DFT-PBE gives YCoNi<sub>2</sub>B<sub>2</sub> in Cmmm, #65 a conventional cell volume of 133.3 Å³, a number of formula units Z of 2 and a volume per atom of 11.11 Å³.

DFT-PBEsol predicts that TaRhP in Pnma has a conventional cell volume (Z = 4) of 166.5 Å³.

DFT-PBEsol predicts that CsPaF<sub>6</sub> in Cmme, #67 has a conventional cell volume of 624.6 Å³ and a number of formula units Z of 4.

DFT-r2SCAN predicts that Y13Rh4Sb9Te4 in P-1 has a conventional cell volume of 832.8 Å³ and a number of formula units Z of 1.

DFT-r2SCAN predicts that Ca<sub>2</sub>MoCu in Cmcm, #63 has a conventional cell volume (Z = 40) of 4314 Å³.

MS1 gives TaNbCN in P-6m2, #187 a conventional cell volume (8 atoms) of 88.75 Å³.

PBE+D3(BJ) predicts that TaWS<sub>2</sub>Se<sub>2</sub> in P-6m2, #187 has a conventional cell volume (Z = 1) of 115.5 Å³.

DFT-r2SCAN gives Ni2Pd3Pt in C2/m a conventional cell volume of 330.7 Å³ and a number of formula units Z of 4.

DFT-r2SCAN gives Sc<sub>4</sub>PTeSeS in P2/m, #10 a conventional cell volume (8 atoms) of 163.9 Å³.

r2SCAN+rVV10 predicts that Cs<sub>6</sub>InP<sub>3</sub> in P2<sub>1</sub>/m, #11 has a conventional cell volume (20 atoms) of 738.6 Å³.

PET-MAD-S 1.6 (machine-learned potential) predicts that BaNb<sub>5</sub>O<sub>8</sub> in P4/m, #83 has a conventional cell volume (14 atoms) of 181.6 Å³.

r2SCAN+SOC predicts that Y<sub>2</sub>ZnGe<sub>3</sub> in P-6m2, #187 has a conventional cell volume of 123.1 Å³ and a number of formula units Z of 1.

r2SCAN+rVV10 gives Ag<sub>2</sub>GaS<sub>2</sub>Cl in Cmc2<sub>1</sub>, #36 a conventional cell volume (24 atoms) of 522.2 Å³.

DFT-PBEsol predicts that Cs₄H₄TeSSe₂ in #8 has a conventional cell volume of 791.0 Å³ and a number of atoms in the cell of 24.

MACE-MPA-0 (machine-learned potential) gives Hf<sub>5</sub>ZrO<sub>3</sub> in R3, #146 a conventional cell volume (hexagonal axes, 27 atoms) of 421.6 Å³ and a volume per atom of 15.62 Å³.

DFT-HSE06 predicts that brookite TiO2 in Pbca has a conventional cell volume of 254.8 Å³, a number of atoms in the cell of 24 and a volume per atom of 10.62 Å³.

DFT-HSE06 predicts that stolzite (PWO) has a conventional cell volume (Z = 4) of 366.8 Å³ and a volume per atom of 15.28 Å³.

MACE-MPA-0+D3(BJ) (machine-learned potential) gives TaSbO<sub>5</sub> in Pmc2<sub>1</sub>, #26 (remark: doubtful: the cells may differ in a second way, such as a distortion that only some of them made, so their differences needn't come from the stated change) a conventional cell volume of 196.9 Å³ and a number of formula units Z of 2.

SOGGA11 predicts that Ba<sub>3</sub>Sr<sub>3</sub>ZrO<sub>8</sub> in C2/m, #12 has a conventional cell volume (30 atoms) of 588.1 Å³.

DFT-r2SCAN gives Y3Pt6Al5 in Immm a conventional cell volume (Z = 2) of 505.1 Å³.

DFT-PBE predicts that Pb<sub>2</sub>SnGeCl<sub>8</sub> in P2/m, #10 has a conventional cell volume of 332.6 Å³ and a number of formula units Z of 1.

rev-vdW-DF2 gives Ba4Cu3Ge20 in Pm-3n a conventional cell volume of 1233 Å³ and a number of atoms in the cell of 54.

r2SCAN+rVV10 predicts that La<sub>6</sub>As<sub>3</sub>TeS<sub>2</sub> in C2/m, #12 has a conventional cell volume of 690.5 Å³ and a number of atoms in the cell of 24.

PET-MAD-S 1.6+D3(BJ) (machine-learned potential) gives NaCN<sub>4</sub>H<sub>3</sub>O in Pmma, #51 a conventional cell volume (Z = 2) of 201.8 Å³.